Simulation summary

r2SCAN run on CaTaNbO4 (Pmc2_1) finished: unit-cell volume = 175.8 Å³, number of atoms in the cell = 14, volume per atom = 12.56 Å³
WC run on alpha-PbO2-type MgF2 finished: unit-cell volume = 132.8 Å³, number of formula units Z = 4
r2SCAN+rVV10 run on RbHoS2 (R-3m) finished: unit-cell volume (hexagonal axes, 12 atoms) = 319.3 Å³
PET-OMAD-S (machine-learned potential) run on MgHgSe2 (P-4m2) finished: unit-cell volume = 109.6 Å³, number of formula units Z = 1
PBEsol run on Ni12In3Sn (P4/mmm) finished: unit-cell volume (Z = 1) = 199.6 Å³
r2SCAN+rVV10 run on Cr5Ge3C (P6_3/mcm) finished: unit-cell volume = 229.7 Å³, number of atoms in the cell = 18
GFN1-xTB (tight binding) run on ordered PbSe0.5Te0.5 (R-3m) finished: unit-cell volume (hexagonal axes, 12 atoms) = 335.8 Å³
r2SCAN+rVV10 run on NaLaGeSe4 (P21) finished: unit-cell volume (Z = 2) = 380.0 Å³
MACE-MPA-0 (machine-learned potential) run on HfMoN (P3m1) finished: unit-cell volume (Z = 1) = 40.19 Å³
r2SCAN+U run on LaCo2F7 (Pnma) finished: unit-cell volume (40 atoms) = 522.8 Å³
PBE run on Ta5RuB4 (Pmmn) finished: unit-cell volume = 246.0 Å³, number of atoms in the cell = 20
r2SCAN run on YMo4N5 (P4/mmm) finished: unit-cell volume (Z = 1) = 117.6 Å³
PBEsol run on Ag2SnSe3 (Fdd2) finished: unit-cell volume = 2573 Å³, number of formula units Z = 16
PBEsol run on TiCr2AlC2 (P6_3/mmc) finished: unit-cell volume (12 atoms) = 126.9 Å³
PBE run on Cs2CoSiO4 (I-4) finished: unit-cell volume = 280.6 Å³, number of atoms in the cell = 16, volume per atom = 17.54 Å³
PET-OMAD-S (machine-learned potential) run on B1 LaAs finished: unit-cell volume (8 atoms) = 231.3 Å³
MACE-MPA-0 (machine-learned potential) run on AuAg (P63/mmc) finished: unit-cell volume (4 atoms) = 86.65 Å³
PET-OMat-S (machine-learned potential) run on Zr3TiPt4Pd8 (I4/mmm) finished: unit-cell volume = 514.6 Å³, number of formula units Z = 2, volume per atom = 16.08 Å³
PBEsol run on Sr4SnSe5 (R-3m) finished: unit-cell volume (hexagonal axes) = 877.2 Å³, number of formula units Z = 3
r2SCAN run on Ti2Re (P-3m1) finished: unit-cell volume = 46.80 Å³, number of atoms in the cell = 3, volume per atom = 15.60 Å³
r2SCAN run on MgNi3Ge2 (P63/mmc) finished: unit-cell volume (Z = 2) = 157.0 Å³
r2SCAN+D3(BJ)+SOC run on ScInTe3 (P2_1/m) finished: unit-cell volume = 335.8 Å³, number of atoms in the cell = 10
LDA run on NiSi (Pmmn) finished: unit-cell volume (4 atoms) = 44.13 Å³
r2SCAN run on ordered ZnTe0.8Se0.2 (C2) finished: unit-cell volume = 1093 Å³, number of atoms in the cell = 40